At the r2SCAN+rVV10 level, NaCdAlF6 [No. 182] shows a total spin moment of 0.00 μB/formula unit.
According to r2SCAN+rVV10, Ag2TeS3 [Cc] has a total spin moment of 0.00 μB/formula unit.
At the PBE+U level, CsGaVO4 [No. 44] shows a total spin moment of 0.00 μB/formula unit.
According to r2SCAN, Cd4Ta2O9 [No. 9] has a total spin moment of 0.00 μB/formula unit.
According to r2SCAN+rVV10, Ca3C3Br2 [No. 63] has a total spin moment of 0.00 μB/formula unit.
According to r2SCAN, PbPr2Ge2S8 [No. 9] (remark: 4f moments left out) has a total spin moment of 0.00 μB/formula unit.
According to r2SCAN+rVV10, TlH2PO4 [No. 2] has a total spin moment of 0.00 μB/formula unit.
According to r2SCAN+rVV10, Hg2SnS4 [No. 82] has a total spin moment of 0.00 μB/formula unit.
At the PBE level, CoPd [No. 194] (remark: another spin order may be lower) shows a total spin moment of 2.21 μB/formula unit.
According to r2SCAN+rVV10, Ca2SnI3 [No. 164] has a total spin moment of 0.00 μB/formula unit.
At the PBE level, CoMg [No. 187] (remark: another spin order may be lower) shows a total spin moment of 1.30 μB/formula unit.
At the HSE06 level, VHf2S6 [No. 162] (remark: another spin order may be lower) shows a total spin moment of 1.00 μB/formula unit.
According to LDA, WCrAs2Cl2 [No. 187] has a total spin moment of 0.25 μB/formula unit.
According to r2SCAN, HgZnAs2 [No. 84] has a total spin moment of 0.00 μB/formula unit.
According to r2SCAN, L12 ZrRh3 [Pm-3m] has a total spin moment of 0.00 μB/formula unit.
According to r2SCAN, DyHgSn [P-62m] (remark: 4f moments left out) has a total spin moment of 0.00 μB/formula unit.
According to r2SCAN, KAuH6 [No. 166] has a total spin moment of 0.00 μB/formula unit.
According to r2SCAN, V5S8 [No. 10] has a total spin moment of 8.85 μB/formula unit.
According to r2SCAN+U, SrLaNbVO6 [No. 7] has a total spin moment of 0.00 μB/formula unit.
According to vdW-DF2, MnNiCl4 [P4/nbm] (remark: another spin order may be lower) has a total spin moment of 3.0 μB/formula unit.
At the PBE level, Al3BC [No. 194] shows a total spin moment of 0.00 μB/formula unit.
At the r2SCAN+U level, KLi2FeF6 [No. 146] (remark: the magnetic order is undecided) shows a total spin moment of 5.0 μB/formula unit.
According to rSCAN, MnNiP [No. 189] (remark: other calculations of this phase find no net moment) has a total spin moment of 2.80 μB/formula unit.
According to PBEsol, V2Cu3Ni3 [No. 47] (remark: another spin order may be lower) has a total spin moment of 5.00 μB/formula unit.
At the HSE12s level, GdVO4 [No. 141] (remark: other calculations of this phase find no net moment) shows a total spin moment of 7.00 μB/formula unit.
According to LAK, MnVO3 [No. 161] (remark: other calculations of this phase find no net moment) has a total spin moment of 6.0 μB/formula unit.
According to r2SCAN+rVV10, Y3Tc5NiSi6 [No. 22] has a total spin moment of 0.00 μB/formula unit.
At the r2SCAN+rVV10 level, PbYCuS3 [Pnma] shows a total spin moment of 0.00 μB/formula unit.
According to PBEsol, DyRh2Si2 [I4/mmm] (remark: other calculations of this phase find no net moment) has a total spin moment of 4.78 μB/formula unit.
At the r2SCAN level, LaCo2As2 [No. 139] shows a total spin moment of 2.02 μB/formula unit.
At the PBEsol+U+SOC level, EuCoGe3 [No. 107] (remark: other calculations of this phase find no net moment) shows a total spin moment of 6.85 μB/formula unit.
According to PBEsol, ErNbSi [No. 129] has a total spin moment of 2.47 μB/formula unit.